According to r2SCAN+rVV10, Tl2Pb3Se4 (space group C2/m) has a conventional cell volume (Z = 2) of 555.8 Å³. At the PET-OMAD-S (machine-learned potential) level, Cd2HgSe3 (space group P3m1) shows a unit-cell volume of 170.2 Å³ and a number of formula units Z of 1. At the SevenNet-0 (machine-learned potential) level, YCr4C4 (space group I4/m) shows a unit cell volume (18 atoms) of 193.3 Å³ and a volume per atom of 10.74 Å³. According to r²SCAN, BaHf6N8 (space group P-31m) has a cell volume V of 253.2 Å³ and a number of atoms in the cell of 15. At the r²SCAN level, Au2AgGa (space group I-4) shows a volume of the unit cell of 562.6 Å³ and a number of formula units Z of 8. According to GGA-PBE, ZrSi2-type titanium digermanide has a cell volume (12 atoms) of 196.7 Å³. According to r²SCAN, CdI2-type GeI2 (space group P-3m1) has a unit cell volume of 113.0 Å³ and a number of atoms in the cell of 3. According to GGA-PBEsol, Ca2BiNbO6 (space group R-3) has a unit cell volume (hexagonal axes, 30 atoms) of 417.6 Å³.